With RPBE, we obtain for CuGaTeS(102) (I212121) (remark: relaxed again to a volume 9% larger than its try's) an adsorption energy of C by RPBE of 4.15 eV. Calculations on interstitial F (F_i) in La2Si2O7 glass (avg. over sites, E_F = 0 at the VBM, F2 molecule reference) with r2SCAN meta-GGA (remark: the same calculation in HSE06 failed its lab check; a learned potential made the glass) yield a formation energy (charge 0) of -1.90 eV and a formation energy (charge -1) of -1.53 eV. Calculations on the mercury zinc sulfide Hg2Zn3S5 (R3m) with DFT-LDA yield a hole mass (harmonic mean over directions) of 0.233 m_e. Calculations on rocksalt scandium monoselenide with SevenNet-l3i5 (machine-learned potential) (remark: without LO-TO splitting) yield a highest zone-center phonon of 228 cm-1. With r2SCAN meta-GGA, we obtain for the rubidium potassium chromium hydride Rb2KCrH6 (Fm-3m) a Neel temperature of 0.71 K, a mean field temperature of 1.8 K, a Curie Weiss temperature of -7.5 K and a magnon bandwidth of 0.80 meV. Calculations on the yttrium bismuth selenide YBi3Se6 (P21/m) with r2SCAN+rVV10 shifted to the HSE06 gap yield a refractive index at 589 nm (at 32° from c) of 4.33, a refractive index at 589 nm (along b) of 4.36 and a refractive index at 589 nm (at 15° from a) of 4.59. Calculations on BaCaCo2F8 (P-1) with r2SCAN+U yield a Neel temperature of 5.7 K, a mean field temperature of 22 K, a Curie Weiss temperature of -23 K, a magnon bandwidth of 3.9 meV, a fastest magnon speed of 2.2 km/s and a slowest magnon speed of 0.31 km/s. With r2SCAN meta-GGA, we obtain for Sc3RhGa3Si2 (P-62m) a mean Bader charge (Sc) of 1.52 e, a mean Bader charge (Rh) of -1.40 e, a mean Bader charge (Ga) of -0.08 e and a mean Bader charge (Si) of -1.47 e.